Computed values

| Crystal | Space group | Functional | Result |
|---|---|---|---|
| monoclinic PrErS3 | P21/m | r²SCAN | hole mass 15° off the bc-plane normal 0.43 m0; effective mass of holes in the b direction 1.3 m0; hole effective mass mh* at 15° from [001] 1.6 m0 |
| orthorhombic Cs2TiSnO4 | Pmmn | r²SCAN | effective mass of holes in the b direction 1.8 m0; hole effective mass along a 3.0 m0; hole mass parallel to the c-axis 14 m0 |
| orthorhombic LiBaAgS2 | Cmme | r²SCAN | hole effective mass along a 0.50 m0; effective mass of holes in the b direction 0.53 m0; hole mass parallel to the c-axis 8.3 m0 |
| Cr2NiB2 | Immm | r²SCAN | hole mass parallel to the c-axis 1.8 m0; hole effective mass along a 1.8 m0; effective mass of holes in the b direction 3.7 m0 |
| triclinic VP2S6 | P1 | r2SCAN+rVV10 | hole effective mass at 18° from the a axis 1.5 m0; mh* at 11° from [1−1−1] 2.6 m0; hole effective mass mh* at 27° from the b* axis 7.4 m0 |
| FrRbAs3 | Fmmm | r2SCAN+rVV10 | effective mass of holes in the b direction 0.37 m0; hole mass parallel to the c-axis 0.92 m0; hole effective mass along a 0.96 m0 |
| tetragonal NpP2S6 | P42/m | r2SCAN+rVV10 | basal-plane hole effective mass 2.8 m0; hole mass parallel to the c-axis 3.7 m0 |
| monoclinic Ba2CdUO6 | C2/m | r²SCAN | effective mass of holes in the b direction 0.79 m0; hole mass parallel to the c-axis 1.1 m0; mh* normal to the bc plane 17 m0 |
| ZnGeF6 | R-3 | r²SCAN | basal-plane hole effective mass 8.2 m0; hole mass parallel to the c-axis 5.4 m0 |
| trigonal TlRhMo2O8 | P-3m1 | r²SCAN | basal-plane hole effective mass 1.9 m0; hole mass parallel to the c-axis 13 m0 |
| monoclinic Rb2WBr4Cl2 | C2/m | r2SCAN+U+rVV10 | hole effective mass mh* at 16° from [001] 1.6 m0; hole mass 16° off the bc-plane normal 2.9 m0; effective mass of holes in the b direction 7.3 m0 |
| hexagonal Y3AsTe3 | P63/m | r2SCAN+rVV10 | basal-plane hole effective mass 0.51 m0; hole mass parallel to the c-axis 0.092 m0 |
| trigonal LaCeSiCl2 | P3m1 | r2SCAN+rVV10 | basal-plane hole effective mass 43 m0 |
| monoclinic Li4MnSn2Se7 | Cc | r2SCAN+rVV10 | effective mass of holes in the b direction 2.0 m0; hole mass 15° off the bc-plane normal 2.6 m0; hole effective mass mh* at 15° from [001] 6.0 m0 |
| monoclinic LaPtF7 | P21/c | r²SCAN | mh* normal to the bc plane 6.2 m0; effective mass of holes in the b direction 11 m0; hole mass parallel to the c-axis 13 m0 |
| monoclinic C10H10CdCl2N2 | P21/c | r2SCAN+rVV10 | hole effective mass along a 0.91 m0; out-of-plane hole effective mass (⊥ ab) 17 m0; effective mass of holes in the b direction 30 m0 |
| trigonal K3NaFe2O8 | P-3m1 | r2SCAN+U | basal-plane hole effective mass 11 m0; hole mass parallel to the c-axis 22 m0 |
| rhombohedral YBrF2 | R-3m | r2SCAN+rVV10 | basal-plane hole effective mass 1.5 m0 |
| trigonal KBeAlH6 | P312 | r²SCAN | basal-plane hole effective mass 2.7 m0; hole mass parallel to the c-axis 3.0 m0 |
| orthorhombic IGZO (ZnInGaO4) | Cmcm | r²SCAN | hole effective mass along a 0.88 m0; hole mass parallel to the c-axis 5.2 m0; effective mass of holes in the b direction 25 m0 |
| tetragonal Ba2MnF6 | I4/mmm | r2SCAN+U | basal-plane hole effective mass 21 m0 |
| La3AuGeSe7 | P63 | r2SCAN+rVV10 | basal-plane hole effective mass 0.80 m0; hole mass parallel to the c-axis 3.8 m0 |
| monoclinic Na2Cr2SiSe6 | C2/m | r²SCAN | effective mass of holes in the b direction 0.40 m0; hole effective mass along a 0.97 m0 |
| triclinic Zn6VO4(PO4)3 | P1 | r²SCAN | mh* (14° from b) 4.3 m0; hole effective mass at 2° from the a axis 4.9 m0; effective hole mass along a direction tilted 14° from the normal to the a–b plane 14 m0 |